Calculated properties

At the r²SCAN+U+rVV10 shifted to the HSE06 gap level, CrHgCl₂ in #12 shows a refractive index in the long-wavelength limit of 2.23, a high-frequency dielectric constant of 4.95, a real part of the complex refractive index at 589 nm of 2.38, a birefringence in the long-wavelength limit of 0.378, an optical birefringence at 589 nm of 0.551 and a V_d of 9.2.